Simulation summary

When K2GeMoN4 (I-4, no. 82) is calculated with LDA, the me* is 1.22 m0. When ScAs3Se2Te4 (R3m, no. 160) is calculated with BEEF-vdW, the me* is 0.10 m0. When CsNdCr2O8 (P2/c, no. 13) is calculated with r²SCAN, the me* is 18.00 m0. We ran r²SCAN on Fr2RbLuF6 (Fm-3m) and found that its me* is 0.42 m0. When C8H9BF5NS (P-1, no. 2) is calculated with r2SCAN+rVV10, the me* is 1.30 m0. When Na4In3AlS8 (R-3m, no. 166) is calculated with r²SCAN, the me* is 0.43 m0. When InSnIBr2 (C2/m, no. 12) is calculated with LDA, the me* is 0.47 m0. When TiGeO4 (Cmmm, no. 65) is calculated with GGA-PBEsol, the me* is 0.55 m0. When cobalt sulfarsenide (CoAsS) (P2_13, no. 198) is calculated with r²SCAN, the me* is 2.90 m0. We ran r²SCAN on GaAlSe2 (I4/mcm, no. 140) and found that its me* is 0.31 m0. When Pb2HgSnS4 (R-3m) is calculated with GGA-PBEsol (remark: doubtful: the gap is so narrow that the bands may be inverted), the me* is 0.15 m0. When C20H18N4 (P-1, no. 2) is calculated with r2SCAN+rVV10, the me* is 3.80 m0.